Sc3MnGa3 in C2/m, #12 by r²SCAN => Vzz at the Mn nucleus -2.64 ×10²¹ V/m², asymmetry parameter η of the Mn EFG tensor 0.94, absolute value of the nuclear quadrupole coupling constant of manganese 21.1 MHz, highest pure quadrupole resonance frequency of manganese 5.64 MHz
DyNbO4 in I41/a, #88, vacancy on the O sublattice (VO), in the growth limit that most favours this defect by r2SCAN with HSE06 band edges (remark: further charges may be stable) => defect formation energy at the valence band maximum (q = +2) -5.52 eV, defect formation energy at the valence band maximum (q = +1) -2.29 eV, defect formation energy at the valence band maximum (q = 0) 1.73 eV
Cs2CaCuCl6 in I4/mmm by r2SCAN+rVV10 => mh (∥ ab) 4.6 m0
tetragonal SnO, neutral vacancy on the O sublattice (VO), O-rich growth conditions by r2SCAN+rVV10 => energy of formation with atoms fixed at their unrelaxed positions 4.35 eV, ΔM_tot 0.0 Bohr magnetons